Simulation summary

formula, symmetry, theory, result
hexagonal InBN2, P-6m2, rev-vdW-DF2, unit cell volume 57.90 Å³; number of formula units Z 1
cubic ScNbCr4, F-43m, DFT-LDA, unit cell volume (24 atoms) 321.8 Å³
rhombohedral NbB3, R-3m, r2SCAN meta-GGA, "unit cell volume (hexagonal axes, Z = 6) 238.1 Å³; volume per atom 9.922 Å³"
cubic Mg3Cu3Sb4, P-43m, PET-OMat-S (machine-learned potential), unit cell volume 247.4 Å³; number of formula units Z 1
monoclinic Mg3Zn2CdTe6, Cm, PET-OMat-S (machine-learned potential), unit cell volume 794.5 Å³; number of atoms in the cell 24; volume per atom 33.10 Å³
tetragonal LiYF4 (yttrium lithium fluoride), I4_1/a, r2SCAN meta-GGA, unit cell volume (24 atoms) 285.4 Å³
monoclinic Tm2Si9B36C, Cm, r2SCAN meta-GGA, unit cell volume (Z = 2) 964.8 Å³
beta-silver iodide, -, optB88-vdW, unit cell volume (Z = 2) 142.6 Å³
rhombohedral K3Ag3P2, R-3m, HSE06 hybrid DFT, "unit cell volume (hexagonal axes, Z = 3) 652.3 Å³"
SrAg2Zn2, P4/nmm, r2SCAN meta-GGA, unit cell volume (Z = 2) 217.0 Å³
monoclinic PtPdNi2Si4, Pm, DFT (PBEsol), unit cell volume (Z = 1) 106.0 Å³
rhombohedral LaSbAl2O6, R32, DFT (PBE), "unit cell volume (hexagonal axes, Z = 3) 329.0 Å³; volume per atom 10.97 Å³"
tetragonal YAu4, I4/m, r2SCAN meta-GGA, unit cell volume 191.4 Å³; number of atoms in the cell 10
SO2, Aea2, rev-vdW-DF2, unit cell volume (12 atoms) 207.2 Å³; volume per atom 17.27 Å³
rhombohedral CdZnS2, R-3m, DFT (PBE), unit cell volume (hexagonal axes) 223.9 Å³; number of atoms in the cell 12
hexagonal SrRh3Zn2, P6/mmm, SevenNet-0 (machine-learned potential), unit cell volume (6 atoms) 109.3 Å³
YScCu2, P4/mmm, r2SCAN meta-GGA, unit cell volume 75.02 Å³; number of formula units Z 1
orthorhombic BaCu2O3, Cmmm, HSE06 hybrid DFT, unit cell volume (Z = 2) 179.6 Å³; volume per atom 14.97 Å³
tetragonal Ho5O5BrCl4, P4/ncc, r²SCAN+rVV10, unit cell volume 1178 Å³; number of atoms in the cell 60
Ru2TiGe, Fm-3m, RPBE, unit cell volume 228.8 Å³; number of atoms in the cell 16
Sr3Sc4O9, R3, r2SCAN meta-GGA, "unit cell volume (hexagonal axes, 48 atoms) 657.1 Å³; volume per atom 13.69 Å³"
rhombohedral TaTiCN, R3m, DFT (PBE), unit cell volume (hexagonal axes) 125.0 Å³; number of formula units Z 3
cubic TlPaF6, Fm-3m, r2SCAN meta-GGA, unit cell volume 936.3 Å³; number of atoms in the cell 32
SnSi3, P3m1, DFT (PBEsol), unit cell volume 93.14 Å³; number of formula units Z 1
hexagonal LaIrNi, P-6m2, BLYP, unit cell volume (Z = 1) 65.56 Å³; volume per atom 21.85 Å³
monoclinic Pd5PtC2, C2, r²SCAN+rVV10, unit cell volume (Z = 2) 208.9 Å³
β-hafnium nitride bromide, -, r²SCAN+rVV10, "unit cell volume (hexagonal axes, Z = 6) 329.6 Å³"
SnO2, P42/nmc, MACE-MPA-0+D3(BJ) (machine-learned potential), unit cell volume 68.94 Å³; number of formula units Z 2
monoclinic Ga2S2Te, Cc, HSE06 hybrid DFT, unit cell volume (20 atoms) 527.4 Å³
orthorhombic HfTi2MoSi4, Pmmm, PET-OMAD-S (machine-learned potential), unit cell volume 119.5 Å³; number of formula units Z 1
tetragonal BaZr2TeS3, I4/mmm, r²SCAN+rVV10, unit cell volume (28 atoms) 716.8 Å³
tetragonal YScRhPt, P4mm, r2SCAN meta-GGA, unit cell volume (Z = 1) 75.20 Å³